Within rev-vdW-DF2, ReMo2S5Te [Cm] is found to have a cell volume V (Z = 2) of 347.3 Å³ and a volume per atom of 19.30 Å³.

Within PBE+D3(BJ), rock salt BaTe is found to have a cell volume V (8 atoms) of 339.7 Å³.

Within PET-MAD-S 1.6 (machine-learned potential), KRbGeAs2 [Ima2] is found to have a cell volume V of 650.9 Å³ and a number of formula units Z of 4.

Within vdW-DF-cx, ordered Mg0.5Zn0.5O [P3m1] is found to have a cell volume V (4 atoms) of 48.48 Å³.

Within PET-OMAD-S (machine-learned potential), GaAs is found to have a cell volume V (8 atoms) of 181.7 Å³ and a volume per atom of 22.72 Å³.

Within PBE, RbScO2 [P63/mmc] is found to have a cell volume V (8 atoms) of 120.4 Å³ and a volume per atom of 15.05 Å³.

Within r2SCAN+rVV10, NbSnPtS6 [P3m1] is found to have a cell volume V of 184.9 Å³ and a number of atoms in the cell of 9.

Sc2Mg2Pd [I4/mmm] was studied in r2SCAN, where its cell volume V equals 211.2 Å³ and its number of atoms in the cell equals 10.

Ba2Ti6O13 [C2/m] was studied in r2SCAN, where its cell volume V (Z = 2) equals 533.8 Å³.

C15 HfNi2 [Fd-3m] was studied in PBEsol, where its cell volume V (24 atoms) equals 319.2 Å³ and its volume per atom equals 13.30 Å³.

Within HSE06, In2GaAs3 [P-4m2] is found to have a cell volume V (12 atoms) of 318.8 Å³ and a volume per atom of 26.57 Å³.

Within r2SCAN, SrAl3Ge2 [C2/m] is found to have a cell volume V of 561.1 Å³ and a number of atoms in the cell of 24.